At the DFT-PBEsol level, Ba4Zn2Bi3P (Cm, No. 8) (remark: without LO-TO splitting) shows a highest Γ-point phonon frequency of 244 cm^-1.

According to r2SCAN+U, Na3FeF6 (P21/c) has a B/G of 1.93, a longitudinal acoustic velocity of 5.27 km s⁻¹, a transverse wave speed cT of 2.92 km s⁻¹, an average speed of sound of 3.25 km s⁻¹, a Debye temperature TD of 419 K and a κ_min of 1.2 W/m-K.